First-principles data

Q: What does DFT (PBEsol) give for PbCd3S4 [I-42m]?
A: The unit cell volume is 430.8 Å³ and the number of formula units Z is 2.

Task: estimate the DFT (r2SCAN) result for NaSiAsO5 [No. 15].
Answer: cell volume V 327.4 Å³, number of formula units Z 4 and volume per atom 10.23 Å³

Task: estimate the DFT-LDA result for Ge2Si3C3Sn2 [No. 156].
Answer: unit cell volume 156.6 Å³, number of atoms in the cell 10 and volume per atom 15.66 Å³

Task: estimate the PBE+U result for Sr2CoF6 [No. 64].
Answer: unit-cell volume (36 atoms) 562.3 Å³

Task: estimate the r2SCAN+rVV10 result for Rb2KYBr6 [No. 14].
Answer: unit cell volume (Z = 2) 698.2 Å³

Q: What does PET-OMat-S (machine-learned potential) give for Co2ZrSi6 [No. 164]?
A: The volume of the unit cell is 133.1 Å³ and the number of atoms in the cell is 9.

Task: estimate the r2SCAN+rVV10 result for La3BiS6 [No. 36].
Answer: cell volume V 1091 Å³ and number of formula units Z 4

Task: estimate the r2SCAN+rVV10 result for CsCuHfS3 [No. 63].
Answer: unit cell volume 558.0 Å³ and number of atoms in the cell 24